Computed values

With r²SCAN shifted to the HSE06 gap, we obtain for SrLa2TeO7 [P21/c, No. 14] a RI (long-wavelength limit) of 1.95, an electronic dielectric constant of 3.80, a n(589 nm) of 1.98, a Δn(λ → ∞) of 0.013, a birefringence at 589 nm of 0.014 and an Abbe number of 43.